First-principles data

At the GGA-PBEsol level, YScCS (P63mc) shows a lowest optical phonon at the zone centre (negative if imaginary) of 83.11 cm⁻¹.

According to r²SCAN, rock-salt CdS (Fm-3m) (+1% biaxial strain in the (110) plane, other dimensions held) has a lowest optical phonon at the zone centre (negative if imaginary) of 118.2 cm⁻¹.

At the SevenNet-0 (machine-learned potential) level, KAlC₂O₆ (R3̄) shows a lowest optical phonon at the zone centre (negative if imaginary) of 111.2 cm⁻¹.

According to MACE-MPA-0+D3(BJ) (machine-learned potential), ScSiSe₃ (R3̄) has a lowest optical phonon at the zone centre (negative if imaginary) of 72.65 cm⁻¹.

At the r²SCAN level, Ba₃SnO₄ (I4/mmm) shows a lowest optical phonon at the zone centre (negative if imaginary) of -349.3 cm⁻¹.

According to MACE-MPA-0 (machine-learned potential), epsilon1-Cu₃Ge (Pmmn) (under uniaxial strain of -0.5% in the [001] direction) has a lowest optical phonon at the zone centre (negative if imaginary) of 84.65 cm⁻¹.

At the GGA-PBEsol level, In4NP2Bi (P3m1) shows a lowest optical phonon at the zone centre (negative if imaginary) of 18.45 cm⁻¹.